Calculated properties

Task: estimate the rVV10 result for Hf1 Nb1 Pt2 Te8 (C2/m).
Answer: cell volume (Z = 2) 685.3 Å³

Q: What does HSE06 give for RbIn2ClBr2 (I4/mmm)?
A: The cell volume (12 atoms) is 449.5 Å³.

Task: estimate the BLYP result for Ag1 Sb1 (P3m1) (remark: doubtful: it relaxed to a cell whose proportions differ from the given one's by over 8%).
Answer: cell volume 109.1 Å³, number of formula units Z 2 and volume per atom 27.29 Å³

Q: What does r²SCAN give for Al3 Nb1 Ru4 (P4/mmm)?
A: The cell volume is 111.2 Å³ and the number of atoms in the cell is 8.